When AlTaO4 (aluminum tantalum oxide) [Cmc21, No. 36] is calculated with DFT-r2SCAN, the cell volume is 284.7 Å³ and the number of formula units Z is 4.
When ordered Hf0.5Zr0.5Se2 [R-3m, No. 166] is calculated with DFT-r2SCAN, the cell volume V (hexagonal axes, 18 atoms) is 401.7 Å³.
When Os2Si3 (osmium silicide) [Pbcn, No. 60] is calculated with DFT-HSE06, the volume of the conventional unit cell (Z = 8) is 552.4 Å³.
When SiAs2O6F2 [P-3, No. 147] is calculated with r2SCAN+rVV10, the unit-cell volume (Z = 1) is 133.1 Å³.
When ferroelectric NaNO2 is calculated with DFT-PBEsol, the unit cell volume is 107.0 Å³ and the number of atoms in the cell is 8.
We ran DFT-r2SCAN on the Fe-Co-Ga compound Fe3Co4Ga [P4/mmm, No. 123] and found that its cell volume V is 91.44 Å³ and its number of formula units Z is 1.
When the La-Cd compound LaCd2 [P6/mmm, No. 191] is calculated with DFT-r2SCAN, the volume of the unit cell is 80.49 Å³ and the number of formula units Z is 1.
When La4Ti2N4Te3S [Amm2] is calculated with DFT-HSE06, the volume of the conventional unit cell (28 atoms) is 581.4 Å³ and the volume per atom is 20.76 Å³.
When LiNbO3-type SnZnO3 [R3c, No. 161] is calculated with r2SCAN+D3(BJ)-ATM, the unit-cell volume (hexagonal axes) is 335.3 Å³ and the number of atoms in the cell is 30.
We ran r2SCAN+rVV10 on Li4SrP2 (lithium strontium phosphide) [R-3m, No. 166] and found that its conventional cell volume (hexagonal axes) is 370.6 Å³, its number of atoms in the cell is 21 and its volume per atom is 17.65 Å³.
We ran MACE-MPA-0 (machine-learned potential) on PdSe (palladium selenide) [Fm-3m, No. 225] and found that its conventional cell volume is 150.2 Å³, its number of formula units Z is 4 and its volume per atom is 18.77 Å³.
We ran DFT-r2SCAN on Zr3PtB3 (zirconium platinum boride) [C2/m, No. 12] and found that its volume of the unit cell (Z = 12) is 1173 Å³.